DFT results

| formula | space group | case | method | remark | result | lab value |
|---|---|---|---|---|---|---|
| antiperovskite Na3OCl(110)/zinc-blende ZnTe(110) heterointerface | - | - | r2SCAN+rVV10 with HSE06 band edges | - | VBO (Na3OCl − ZnTe) -2.08 eV; CBO (Na3OCl − ZnTe) -0.454 eV | - |
| Heusler AlTiCo2 | No. 225 | - | r2SCANh | in its own antiferromagnetic order | magnetic moment 0.00 μ_B/atom | saturation moment per atom 0.175 μB (L2_1) |
| PaGa2PbBr8 | No. 10 | - | r2SCAN+rVV10 | - | shortest Pa–Br distance 2.75 angstrom; shortest Ga–Br distance 2.86 angstrom; shortest Pb–Br distance 2.98 angstrom | - |
| Pd2Y3Ge3 | No. 63 | - | r²SCAN | - | ΔEf -1.03 eV/atom | - |
| Sc2Ni2Al | C2/c | - | r²SCAN | - | electric field gradient Vzz at Sc 2.18 ×10²¹ V/m²; EFG asymmetry parameter η at the Sc site 0.54; Sc quadrupolar coupling magnitude 11.6 MHz; highest Sc NQR frequency 2.41 MHz; electric field gradient Vzz at Ni 4.28 ×10²¹ V/m²; EFG asymmetry parameter η at the Ni site 0.22 | - |
| cubic TaRbO3 | - | fixed KTaO3 cell | rev-vdW-DF2 | doubtful | hole effective mass mh* harmonically averaged over directions 1.339 m₀ | - |
| CuNa2P4O12 | No. 15 | - | r2SCAN+U | - | TC 0.061 K; magnetic ordering temperature in the mean-field approximation 0.14 K; ΘCW 0.14 K; total magnon bandwidth W_mag 0.13 meV; magnon stiffness constant D 0.16 meV Å²; exchange stiffness constant 0.00 pJ/m | - |
| BaSrGa2Se5 | Pbca | - | r2SCAN+rVV10 | - | cell volume per atom 27.4 Å³ per atom | - |
| NaHSe | No. 11 | - | DD-PBE0 | - | calculated smallest valence-to-conduction band gap at the same k-point 4.362 eV | - |
| Al9Ni2Mg | No. 141 | - | r²SCAN | - | ε″ (interband, 0.5 eV) 145; ε″ (interband, 0.75 eV) 117; ε″ (interband, 1 eV) 83; ε″ (interband, 1.25 eV) 62; ε″ (interband, 1.5 eV) 52; ε″ (interband, 2 eV) 34 | - |
| Pt2IrV | No. 40 | - | r2SCAN+SOC | - | orbital magnetic moment of vanadium with spins along the a axis 0.018 Bohr magnetons; V orbital magnetic moment (spin quantization axis along c) 0.032 Bohr magnetons | - |
| K2ZnCr2O8·2H2O | No. 15 | - | r²SCAN | - | potassium 3p occupation number per atom 6.0; occupied K 3p band centre relative to the VBM -10.74 eV; zinc 3d occupation number per atom 9.9; occupied Zn 3d band centre relative to the VBM -3.86 eV; chromium 3d occupation number per atom 3.9; occupied Cr 3d band centre relative to the VBM -3.46 eV | - |
| Sn2Pt4LaCa | No. 187 | Vac_La^0, supercell size: 32 atoms, reference: pure elements | HSE | doubtful: it includes the strain energy of another functional's geometry | E_form 4.55 eV | - |
| rutile GeO2 | No. 136 | F_O-F_O | HSE | - | complex binding energy (F_O^+ + F_O^+ ⇌ (F_O-F_O)^2+, energy released on pairing) -0.25 eV | - |
| Pd2La2O7 | No. 227 | - | r²SCAN | - | C11 259 GPa; C12 137 GPa; C44 91.3 GPa | - |
| WCrInO6 | No. 163 | - | r2SCAN+U | - | tungsten 5d occupation number per atom 2.9; occupied W 5d band centre relative to the VBM -5.19 eV; oxygen 2p occupation number per atom 4.9; occupied O 2p band centre relative to the VBM -3.39 eV | - |